Se4V3 (C2/m)
functional: r2SCAN
ratio of bulk modulus to shear modulus: 1.38
longitudinal elastic wave velocity (vl): 4.96 km/s
shear sound velocity: 3.01 km/s
average elastic wave velocity vm: 3.33 km/s
θ_Debye: 369 K
κ_min: 0.85 W m⁻¹ K⁻¹

Ni3TeO6 (nickel orthotellurate) (P21/c)
functional: r²SCAN+U
ratio of bulk modulus to shear modulus: 1.85
longitudinal elastic wave velocity (vl): 6.56 km/s
shear sound velocity: 3.68 km/s
average elastic wave velocity vm: 4.10 km/s
θ_Debye: 560 K
κ_min: 1.6 W m⁻¹ K⁻¹

Co5Sc4Zr (P4/mmm)
functional: r2SCAN
remark: metallic, and in good metals electrons carry most of the heat
ratio of bulk modulus to shear modulus: 1.59
longitudinal elastic wave velocity (vl): 5.74 km/s
shear sound velocity: 3.36 km/s
average elastic wave velocity vm: 3.72 km/s
θ_Debye: 443 K
κ_min: 1.1 W m⁻¹ K⁻¹

CeF6Tl2 (Immm)
functional: r2SCAN
ratio of bulk modulus to shear modulus: 5.06
longitudinal elastic wave velocity (vl): 2.88 km/s
shear sound velocity: 1.14 km/s
average elastic wave velocity vm: 1.29 km/s
θ_Debye: 145 K
κ_min: 0.41 W m⁻¹ K⁻¹

Ba2GaO6Sb (Fm-3m)
functional: r2SCAN
ratio of bulk modulus to shear modulus: 1.76
longitudinal elastic wave velocity (vl): 6.25 km/s
shear sound velocity: 3.55 km/s
average elastic wave velocity vm: 3.95 km/s
θ_Debye: 499 K
κ_min: 1.3 W m⁻¹ K⁻¹

Pd12SbSn3 (P4/mmm)
functional: r2SCAN
remark: metallic, and in good metals electrons carry most of the heat
ratio of bulk modulus to shear modulus: 2.77
longitudinal elastic wave velocity (vl): 4.65 km/s
shear sound velocity: 2.29 km/s
average elastic wave velocity vm: 2.58 km/s
θ_Debye: 304 K
κ_min: 0.81 W m⁻¹ K⁻¹

B3VW (Cmcm)
functional: r2SCAN
remark: metallic, and in good metals electrons carry most of the heat
ratio of bulk modulus to shear modulus: 1.41
longitudinal elastic wave velocity (vl): 7.91 km/s
shear sound velocity: 4.78 km/s
average elastic wave velocity vm: 5.28 km/s
θ_Debye: 760 K
κ_min: 2.3 W m⁻¹ K⁻¹

Ca2InPd (P4/mmm)
functional: r2SCAN
remark: metallic, and in good metals electrons carry most of the heat
ratio of bulk modulus to shear modulus: 2.25
longitudinal elastic wave velocity (vl): 3.86 km/s
shear sound velocity: 2.04 km/s
average elastic wave velocity vm: 2.28 km/s
θ_Debye: 233 K
κ_min: 0.52 W m⁻¹ K⁻¹

RhPd6Au (P4/mmm)
functional: r2SCAN
remark: metallic, and in good metals electrons carry most of the heat
ratio of bulk modulus to shear modulus: 2.99
longitudinal elastic wave velocity (vl): 4.57 km/s
shear sound velocity: 2.20 km/s
average elastic wave velocity vm: 2.47 km/s
θ_Debye: 297 K
κ_min: 0.81 W m⁻¹ K⁻¹

Ba2AgAuSb2 (P-6m2)
functional: r²SCAN+rVV10
remark: metallic, and in good metals electrons carry most of the heat
ratio of bulk modulus to shear modulus: 1.62
longitudinal elastic wave velocity (vl): 3.50 km/s
shear sound velocity: 2.04 km/s
average elastic wave velocity vm: 2.26 km/s
θ_Debye: 214 K
κ_min: 0.43 W m⁻¹ K⁻¹

Na6HF5 (C2/m)
functional: r2SCAN
ratio of bulk modulus to shear modulus: 1.47
longitudinal elastic wave velocity (vl): 5.89 km/s
shear sound velocity: 3.52 km/s
average elastic wave velocity vm: 3.90 km/s
θ_Debye: 502 K
κ_min: 1.3 W m⁻¹ K⁻¹

In12La4Mg (Im-3m)
functional: r2SCAN
remark: metallic, and in good metals electrons carry most of the heat
ratio of bulk modulus to shear modulus: 2.30
longitudinal elastic wave velocity (vl): 3.49 km/s
shear sound velocity: 1.83 km/s
average elastic wave velocity vm: 2.05 km/s
θ_Debye: 203 K
κ_min: 0.44 W m⁻¹ K⁻¹

CoGa4Rh5 (P4/mmm)
functional: r2SCAN
remark: metallic, and in good metals electrons carry most of the heat
ratio of bulk modulus to shear modulus: 2.39
longitudinal elastic wave velocity (vl): 5.58 km/s
shear sound velocity: 2.89 km/s
average elastic wave velocity vm: 3.23 km/s
θ_Debye: 405 K
κ_min: 1.1 W m⁻¹ K⁻¹

Ti5Rh6Zn (Immm)
functional: r2SCAN
remark: metallic, and in good metals electrons carry most of the heat
ratio of bulk modulus to shear modulus: 3.09
longitudinal elastic wave velocity (vl): 5.71 km/s
shear sound velocity: 2.71 km/s
average elastic wave velocity vm: 3.05 km/s
θ_Debye: 373 K
κ_min: 1.0 W m⁻¹ K⁻¹

brannerite-type magnesium metavanadate (C2/m)
functional: r²SCAN+rVV10
ratio of bulk modulus to shear modulus: 1.51
longitudinal elastic wave velocity (vl): 5.11 km/s
shear sound velocity: 3.03 km/s
average elastic wave velocity vm: 3.36 km/s
θ_Debye: 433 K
κ_min: 1.2 W m⁻¹ K⁻¹

CoMgO8P2Sr (P-1)
functional: r²SCAN+U
ratio of bulk modulus to shear modulus: 1.97
longitudinal elastic wave velocity (vl): 5.90 km/s
shear sound velocity: 3.25 km/s
average elastic wave velocity vm: 3.62 km/s
θ_Debye: 474 K
κ_min: 1.3 W m⁻¹ K⁻¹

Mn4S2Se3 (C2/m)
functional: r2SCAN
remark: metallic, and in good metals electrons carry most of the heat
ratio of bulk modulus to shear modulus: 1.79
longitudinal elastic wave velocity (vl): 4.54 km/s
shear sound velocity: 2.57 km/s
average elastic wave velocity vm: 2.86 km/s
θ_Debye: 314 K
κ_min: 0.74 W m⁻¹ K⁻¹

La2Sn2Zn (C2/m)
functional: r2SCAN
remark: metallic, and in good metals electrons carry most of the heat
ratio of bulk modulus to shear modulus: 1.52
longitudinal elastic wave velocity (vl): 3.90 km/s
shear sound velocity: 2.31 km/s
average elastic wave velocity vm: 2.56 km/s
θ_Debye: 249 K
κ_min: 0.51 W m⁻¹ K⁻¹

CoNi6Zr2 (C2/m)
functional: r2SCAN
remark: metallic, and in good metals electrons carry most of the heat
ratio of bulk modulus to shear modulus: 2.49
longitudinal elastic wave velocity (vl): 5.79 km/s
shear sound velocity: 2.96 km/s
average elastic wave velocity vm: 3.32 km/s
θ_Debye: 423 K
κ_min: 1.2 W m⁻¹ K⁻¹

Ba4Cu3Si20 (Pm-3n)
functional: r2SCAN
remark: metallic, and in good metals electrons carry most of the heat
ratio of bulk modulus to shear modulus: 1.81
longitudinal elastic wave velocity (vl): 5.97 km/s
shear sound velocity: 3.37 km/s
average elastic wave velocity vm: 3.74 km/s
θ_Debye: 408 K
κ_min: 0.95 W m⁻¹ K⁻¹
lab value: Debye temperature = 300 K (type-I clathrate, electrical resistivity)

Pd5Se (Cmmm)
functional: r2SCAN
remark: metallic, and in good metals electrons carry most of the heat
ratio of bulk modulus to shear modulus: 6.64
longitudinal elastic wave velocity (vl): 4.20 km/s
shear sound velocity: 1.49 km/s
average elastic wave velocity vm: 1.69 km/s
θ_Debye: 202 K
κ_min: 0.65 W m⁻¹ K⁻¹

InSb(P2O7)2 (Pna21)
functional: r2SCAN
ratio of bulk modulus to shear modulus: 1.26
longitudinal elastic wave velocity (vl): 5.89 km/s
shear sound velocity: 3.66 km/s
average elastic wave velocity vm: 4.03 km/s
θ_Debye: 512 K
κ_min: 1.3 W m⁻¹ K⁻¹

Ba2MoO6Sc (I4/mmm)
functional: r²SCAN+U
ratio of bulk modulus to shear modulus: 1.81
longitudinal elastic wave velocity (vl): 6.69 km/s
shear sound velocity: 3.77 km/s
average elastic wave velocity vm: 4.20 km/s
θ_Debye: 521 K
κ_min: 1.4 W m⁻¹ K⁻¹

CaO8P2V (C2/m)
functional: r²SCAN+U
ratio of bulk modulus to shear modulus: 1.42
longitudinal elastic wave velocity (vl): 7.01 km/s
shear sound velocity: 4.23 km/s
average elastic wave velocity vm: 4.67 km/s
θ_Debye: 609 K
κ_min: 1.6 W m⁻¹ K⁻¹

GaMnRhTi (I-4m2)
functional: r2SCAN
ratio of bulk modulus to shear modulus: 3.26
longitudinal elastic wave velocity (vl): 5.21 km/s
shear sound velocity: 2.43 km/s
average elastic wave velocity vm: 2.74 km/s
θ_Debye: 336 K
κ_min: 0.95 W m⁻¹ K⁻¹

MnAs2Se4 (C2/m)
functional: r²SCAN+rVV10
ratio of bulk modulus to shear modulus: 2.24
longitudinal elastic wave velocity (vl): 3.00 km/s
shear sound velocity: 1.59 km/s
average elastic wave velocity vm: 1.77 km/s
θ_Debye: 184 K
κ_min: 0.42 W m⁻¹ K⁻¹

AuBi2Sb2 (C2/m)
functional: r²SCAN+rVV10
remark: metallic, and in good metals electrons carry most of the heat
ratio of bulk modulus to shear modulus: 2.65
longitudinal elastic wave velocity (vl): 2.94 km/s
shear sound velocity: 1.47 km/s
average elastic wave velocity vm: 1.65 km/s
θ_Debye: 162 K
κ_min: 0.36 W m⁻¹ K⁻¹

Au2SiTe3 (Imm2)
functional: r²SCAN+rVV10
remark: metallic, and in good metals electrons carry most of the heat
ratio of bulk modulus to shear modulus: 3.43
longitudinal elastic wave velocity (vl): 3.31 km/s
shear sound velocity: 1.51 km/s
average elastic wave velocity vm: 1.71 km/s
θ_Debye: 165 K
κ_min: 0.37 W m⁻¹ K⁻¹

Zr3NiPd3As4 (Pm)
functional: r2SCAN
remark: metallic, and in good metals electrons carry most of the heat
ratio of bulk modulus to shear modulus: 2.32
longitudinal elastic wave velocity (vl): 5.15 km/s
shear sound velocity: 2.69 km/s
average elastic wave velocity vm: 3.01 km/s
θ_Debye: 344 K
κ_min: 0.86 W m⁻¹ K⁻¹

CaN2Ti (Pmmn)
functional: r2SCAN
ratio of bulk modulus to shear modulus: 2.22
longitudinal elastic wave velocity (vl): 7.62 km/s
shear sound velocity: 4.04 km/s
average elastic wave velocity vm: 4.52 km/s
θ_Debye: 567 K
κ_min: 1.6 W m⁻¹ K⁻¹

TiO(SeO4) (C2/c)
functional: r2SCAN
ratio of bulk modulus to shear modulus: 1.53
longitudinal elastic wave velocity (vl): 5.54 km/s
shear sound velocity: 3.28 km/s
average elastic wave velocity vm: 3.63 km/s
θ_Debye: 458 K
κ_min: 1.2 W m⁻¹ K⁻¹

C3H7CdNO6 (Pna21)
functional: r²SCAN+rVV10
ratio of bulk modulus to shear modulus: 2.50
longitudinal elastic wave velocity (vl): 4.07 km/s
shear sound velocity: 2.08 km/s
average elastic wave velocity vm: 2.33 km/s
θ_Debye: 326 K
κ_min: 1.0 W m⁻¹ K⁻¹